Calculated properties

r²SCAN+U+rVV10 gives triclinic F6InSnV [P1] an energy above the hull (EAH) of 80 meV/atom, a mass density of 4.69 g/cc and a SOC-corrected formation energy of -2.585 eV atom⁻¹. r²SCAN with HSE06 band edges gives O vacancy in ZnMo2O7 [P21] (site 2a at 0.25 0.79 0.41) (remark: From another starting structure this defect rearranged the whole cell, so a lower form exists, its energies are upper limits, and its levels may be wrong) a trap level Et − Ev (+2/+1) of 2.86 eV, a trap depth Ec − Et (+2/+1) of 1.99 eV, a trap level Et − Ev (+1/0) of 3.49 eV and a trap depth Ec − Et (+1/0) of 1.36 eV. r2SCAN gives tetragonal Cu2Pd5Pt [I4/mmm] a mass density of 12.56 g/cc, a ⟨dNN⟩ of 2.645 Å, an a-axis lattice constant of 3.881 Å, a c lattice constant of 15.00 Å, an average distance from Pt to its 12 nearest neighbors of 2.773 Å and an average distance from Pd to its 12 nearest neighbors of 2.726 Å. LDA gives ThCr2Si2-type BaRh2As2 [I4/mmm] (+1% uniaxial strain along [001]) a density of states within about 0.2 eV of the Fermi energy of 0.696 states/eV per atom. r2SCAN gives hexagonal BaFe3Ge2 [P63/mmc] a ρλ figure of merit along the worst transport axis of 90.6 ×10⁻¹⁶ Ω m². r²SCAN+rVV10 with HSE06 band edges gives H in an interstitial position in cubic Cu3TaTe4 [P-43m] (optimal growth conditions for forming the defect) a formation energy E_f of the defect with charge +1 for a Fermi level at the top of the valence band of 1.25 eV, a formation energy E_f of the defect with charge 0 for a Fermi level at the top of the valence band of 1.78 eV and a formation energy E_f of the defect with charge -1 for a Fermi level at the top of the valence band of 2.68 eV. r²SCAN+rVV10 predicts that a FeNi(001)/Rh(100) stack has a W_sep of 5.21 J m⁻², a d_min (film–substrate) of 2.46 Å and a ΔΦ (FeNi relative to Rh) of -0.166 eV. r²SCAN+SOC gives electrons in BaMo2O4(PO4)2 [P21/c] (remark: The electrons are so heavy that they may hop rather than move in bands, which the calculation assumes) a 600 K Seebeck coefficient when doped to 1e+18 carriers per cubic centimeter of -819 uV/K, a 600 K Seebeck coefficient when doped to 1e+19 carriers per cubic centimeter of -621 uV/K, a 600 K Seebeck coefficient when doped to 1e+20 carriers per cubic centimeter of -422 uV/K and a 600 K Seebeck coefficient when doped to 1e+21 carriers per cubic centimeter of -225 uV/K. r2SCAN gives monoclinic K2O5Te2 [P21/c] a F_vib(50 K) of 52 meV/atom, a F_vib(100 K) of 49 meV/atom, a F_vib(200 K) of 33 meV/atom, a F_vib(298 K) of 8 meV/atom, a F_vib(600 K) of -105 meV/atom and a F_vib(1000 K) of -312 meV/atom. r2SCAN gives Li3InH6 [P21/c] an energy above the hull (EAH) of 125 meV/atom, a cohesive energy per atom of 2.27 eV atom⁻¹ and a mass density of 2.47 g/cc. r²SCAN+rVV10 predicts that triclinic C30H38N6O4 [P-1] has an average Bader charge of C of 0.34 e, an average Bader charge of H of 0.07 e, an average Bader charge of O of -1.25 e and an average Bader charge of N of -1.30 e. r²SCAN+rVV10 predicts that monoclinic InSSb [C2/m] (temp. 600 K) has a phononic part of the thermal conductivity of 2.1 W m⁻¹ K⁻¹, an isotopically pure lattice thermal conductivity of 2.1 W m⁻¹ K⁻¹, a lattice thermal conductivity at a grain size of 100 nm of 1.6 W m⁻¹ K⁻¹, a lattice thermal diffusivity of 1.5 mm²/s, a constant-volume heat capacity of 1.39 MJ/(m³ K) and a heat-capacity-weighted mean anharmonic linewidth relative to frequency (%) of 3.2. r²SCAN+rVV10 gives an Al(111)/ZnSb(010) stack, fit 3 (remark: this method failed a lab check: work of separation) a W_sep of 1.08 J m⁻². v2-sregTM gives orthorhombic Nb5Pb [Cmmm] (biaxially strained by +1% in the (010) plane) a density of states within about 0.2 eV of the Fermi energy of 0.854 states/eV per atom. GW (G0W0@r²SCAN) gives rhombohedral BaF6Ni [R-3m] a computed direct band gap of 5.14 eV, a VBM quasiparticle weight Z of 0.71, a quasiparticle weight at the conduction band minimum of 0.73, a computed band gap including spin-orbit coupling of 5.11 eV and a computed minimum direct band gap with spin-orbit coupling of 5.14 eV. r²SCAN+rVV10 gives a monoclinic MoO2(10-1)/Te(10-10) stack a d_min (film–substrate) of 2.84 Å and an interfacial dipole of 1.25 eV. r2SCAN predicts that eringaite (Ca3O12Sc2Si3) has a computed bandgap energy of 4.8 eV. PBE0 predicts that orthorhombic GdMnO3 [Pnma] has a Debye temperature of 479 K. Measurements on GdMnO3 (Pnma) find a Debye temperature of 474 K (calorimetric, approximate, from low-temperature specific heat). r2SCAN predicts that BeCu2Br3Cl [Cm] has a static relative permittivity of 6. r²SCAN+rVV10 with HSE06 band edges predicts that R-3m NaInS2(10-14) on R-3 CaSnO3(10-14) has a ΔEv (NaInS2 relative to CaSnO3) of 1.78 eV and a ΔEc (NaInS2 relative to CaSnO3) of -0.22 eV. r2SCAN gives hexagonal Co3Ta4 [P6/mmm] a 450 nm reflectance of 62 %, a 550 nm reflectance of 59 %, a 633 nm reflectance of 60 % and a 650 nm reflectance of 61 %. HSE06 gives conduction electrons in tetragonal B2C2Er [P4/mbm] a 600 K Seebeck coefficient when doped to 1e+18 carriers per cubic centimeter of -9 uV/K, a 600 K Seebeck coefficient when doped to 1e+19 carriers per cubic centimeter of -9 uV/K, a 600 K Seebeck coefficient when doped to 1e+20 carriers per cubic centimeter of -9 uV/K and a 600 K Seebeck coefficient when doped to 1e+21 carriers per cubic centimeter of -8 uV/K. HISS gives rhombohedral Mn6STe5 [R3] (under uniaxial strain of +0.8% in the [11-20] direction) a computed bandgap energy of 2.0 eV. r²SCAN+rVV10 gives amorphous Ta59Y22Si19 oxide (remark: a learned potential made the glass; this method failed its lab check; its conductivities tend to be low) an Allen-Feldman thermal conductivity at 300 K of 0.627 W m⁻¹ K⁻¹ and a thermal diffusivity D at T = 300 K of 0.301 mm²/s.